Simulation summary

At the DFT-r2SCAN level, Na4SrLa3Ta2V6O24 (No. 1) (remark: the magnetic order is undecided) shows a largest atomic moment of 0.99 μB, a magnetisation of 0.05 T, a size of the spin polarisation at Fermi level of 47 % and a lead of parallel spins over the best other order of -5 meV per magnetic atom.

At the DFT-r2SCAN level, CaRhAl5 (No. 123) shows a resistivity from phonons at 300 K (in the basal plane) of 14.02 μΩ cm, a resistivity from phonons at 300 K (along c) of 22.85 μΩ cm, an electron-phonon coupling constant λ of 0.348 and an electrons' mean free path at 300 K of 10.77 nm.

According to r²SCAN+U, RbCeMnO4 (Imma) has a formation energy of -2.5 eV per atom.

According to r²SCAN with HSE06 band edges, a F-for-O substitution (F_O) in double perovskite Sr2NdTaO6 (site 4e at 0.18 0.04 0.27) (remark: further charges may be stable) has a unpaired electrons (charge +1) of 0.00 and a unpaired electrons (charge 0) of 1.